Crystal; Space group; Functional; Remark; Result
Sr10N5Br4Cl; R-3m; r²SCAN; -; "unit cell volume (hexagonal axes) 1454 Å³; number of formula units Z 3"
Zr8LiPdAg2; I4/mmm; PET-OMat-S (machine-learned potential); -; "unit cell volume (Z = 2) 502.7 Å³; volume per atom 20.94 Å³"
cubic perovskite CsCdF3; Pm-3m; PET-MAD-S 1.6+D3(BJ) (machine-learned potential); -; "unit cell volume 88.49 Å³; number of atoms in the cell 5"
ZrGaZn2; I4/mmm; r2SCAN-L; -; "unit cell volume 136.0 Å³; number of atoms in the cell 8; volume per atom 16.99 Å³"
ScCuAl2; P4/mmm; HSE06; -; "unit cell volume 65.84 Å³; number of atoms in the cell 4"
MgAuSb; F-43m; r2SCAN-L; -; "unit cell volume 275.0 Å³; number of atoms in the cell 12"
La4PdNiO8; C2/m; PET-OMat-S (machine-learned potential); not the ground state; "unit cell volume (Z = 2) 428.5 Å³; volume per atom 15.30 Å³"
NaAcS2; R-3m; HSEsol; -; "unit cell volume (hexagonal axes) 320.5 Å³; number of formula units Z 3"